DFT results

Task: estimate the r2SCAN+D4 result for β-triniobium octabromide (remark: in its own antiferromagnetic order).
Answer: net magnetic moment 0.00 μB per formula unit

Task: estimate the r2SCAN result for NiSb3 [Im-3].
Answer: net moment per formula unit 0.00 μB

Task: estimate the r2SCAN+U result for Ge2V2O7 [C2/c].
Answer: magnetic moment 0.00 μB per formula unit

Task: estimate the r2SCAN result for Zn15Cu8Te6 [P-4m2].
Answer: net magnetic moment 0.00 μB/formula unit

Task: estimate the r2SCAN result for PdFe5Pt2 [Imm2] (remark: another spin order may be lower).
Answer: total spin moment per formula unit 15.53 μB

Task: estimate the r2SCAN+rVV10 result for Zn3Sb2As4 [P43212].
Answer: total spin moment per formula unit 0.00 μB

Task: estimate the r2SCAN result for BePd6Ca2 [Fm-3m].
Answer: net moment 0.00 μB/formula unit

Q: What does r2SCAN+rVV10 give for AuPdCs2Br6 [I4/mmm]?
A: The net moment per formula unit is 0.00 μB.